First-principles data

CrK₂RbO₄ (#42) by HSE => calculated band gap E_g 2.48 eV